NbW [Pm-3m, No. 221]
functional: r²SCAN
theoretical density: 13.68 g/cm^3
E_coh: 7.23 eV/atom
density of states at the Fermi level: 0.58 per eV per atom

WSSe [R3m, No. 160], ultrathin sheet, 1L
functional: PET-OMat-S+D3(BJ) (machine-learned potential)
cleaving energy: 0.55 J m-2

SrGaSnH [P3m1, No. 156], ε_biax = +1.6% in the (0001) plane
functional: HSE06@PBE
computed lowest direct bandgap: 0.996 eV

CsRbHfCl6 [F-43m]
functional: r²SCAN
highest Γ-point phonon frequency without LO–TO splitting: 329 cm-1
phonon frequency ω of the strongest Raman-active mode with 120 < ω < 400 cm⁻¹: 164 cm-1
Raman scattering efficiency of the strongest peak in the 120–400 cm⁻¹ range: 174.6 10⁻⁹ per cm and steradian
combined scattering efficiency of all Raman peaks from 120 to 400 cm⁻¹ (longitudinal optical phonons omitted): 277.3 10⁻⁹ per cm and steradian
Raman area ratio A_peak/A_total (strongest peak within 120–400 cm⁻¹ over full spectrum): 62 %

Zr₈Mo₄O₁₅(O₂)(PO₄)₈ [P1, No. 1]
functional: HSE06
net magnetic moment μ: 0.00 Bohr magnetons per atom

TaWMoP₃ [P-6, No. 174]
functional: PBEsol
resistivity–mean free path product in the basal plane: 20.30 10⁻¹⁶ Ω m²
ρλ figure of merit for c-axis transport: 16.85 10⁻¹⁶ Ω m²
ν (Hill average): 0.249
isotropic aggregate V_P: 6.377 km/s
transverse elastic wave velocity in the polycrystal: 3.688 km/s
Debye temperature Θ_D from the average sound velocity: 498.5 K

Cs12Zr6AsF33 [P1]
functional: r²SCAN, of the electrons alone, at long wavelengths
n: 1.604
optical birefringence: 0.168

HfGeO₄ (hafnium germanate) [Cmmm, No. 65]
functional: PBEsol0
computed lowest direct bandgap: 4.010 eV

CdPtO3 [P6322]
functional: HSE06
computed minimum direct band gap: 2.79 eV
theoretical density: 8.83 g/cm^3

NaBr (sodium bromide) [Fm-3m, No. 225], at the lattice parameters of AgBr
functional: HSE06@PBE
computed E_g: 5.81 eV
lab value: unstrained NaBr (rock-salt, Fm-3m): band gap 7.5 eV (approximate)

ScIn₂N₃ [Immm, No. 71]
functional: PBEsol
cell volume per atom: 12.2 Å3/atom

ZrMoN₂ [P-6m2, No. 187]
functional: PBEsol
computed E_g: 0.00 eV